DFT results

With r2SCAN+rVV10, we obtain for Pm-3m Ni3Si(100) on Pbcn MgNb2O6(110), fit 4 a shortest distance across of 1.85 Å and an interface dipole of 0.160 eV. Calculations on Pm-3m HfRu(100) on I222 Ag2BaSnS4(001), fit 3 with r2SCAN+rVV10 yield a shortest distance across of 2.52 Å and an interface dipole of -0.496 eV.